DFT results

HSE06 gives monoclinic F1 H4 Na5 [C2/m] a conventional cell volume of 270.5 Å³ and a number of formula units Z of 2.
r2SCAN+rVV10 gives monoclinic Rb3 S6 Sc1 Y2 [C2/m] a conventional cell volume of 623.5 Å³ and a number of atoms in the cell of 24.
r2SCAN predicts that YHfGe [P4/nmm] has a conventional cell volume of 136.9 Å³, a number of atoms in the cell of 6 and a volume per atom of 22.81 Å³.
r2SCAN predicts that tetragonal Er1 Hf2 Os3 [P4/mmm] has a conventional cell volume of 105.7 Å³ and a number of atoms in the cell of 6.